formula; symmetry; case; functional; remark; result
GaIrMgTi; F-43m, #216; -; DFT-r2SCAN; -; "L* value 75; CIE 1976 a* coordinate 12; b* value 0.00; C* value in CIELAB color space 12"
Cl6Hg3PuS2; C2/m, #12; -; r2SCAN+rVV10; -; "abs(m_spin) on Pu (SOC) 3.67 μ_B; net spin moment with SOC 3.84 μB per formula unit"
CaSn2Te3; Immm, #71; -; r2SCAN+rVV10; -; "root-mean-square displacement of Ca along one axis at 0 K 0.056 Å; root-mean-square displacement of Sn along one axis at 0 K 0.048 Å; root-mean-square displacement of Te along one axis at 0 K 0.042 Å"
ordered MnAs0.5P0.5; Pmma, #51; -; DFT-r2SCAN; -; "unscreened Drude plasma energy 5.21 eV; smallest principal value of unscreened ħω_p 4.93 eV; lowest plasmon frequency 19.68 eV; plasmonic quality factor −ε1/ε2 at 633 nm 0.38; solar absorptance of an opaque sample 39 %; VLT (10 nm film) 36 %"
O12P3TeTi; R3c, #161; -; DFT-r2SCAN; -; "Vzz at the Ti nucleus 0.29 ×10²¹ V/m²; electric field gradient asymmetry η at the titanium nucleus 0.00; Ti quadrupolar coupling constant CQ (absolute value) 1.73 MHz; maximum titanium nuclear quadrupole resonance (NQR) frequency 0.370 MHz; Vzz at the P nucleus -2.28 ×10²¹ V/m²; electric field gradient asymmetry η at the phosphorus nucleus 0.80"
wurtzite beryllium monoxide; -; H_i migration, singly positive; RPA+ on r2SCAN's orbitals; this method missed its lab check; barrier height for (0 0 1) in-plane migration 0.77 eV
GeSiTi; Amm2, #38; (010) in-plane biaxial strain of -0.75%; DFT-HSE06; -; calculated bandgap 0.00 eV
K2AgIrCl6; R-3; -; DFT-HSE06; -; "calculated Eg (direct) 2.58 eV; calculated Eg^SOC 2.48 eV; calculated lowest direct bandgap including spin-orbit interaction 2.48 eV"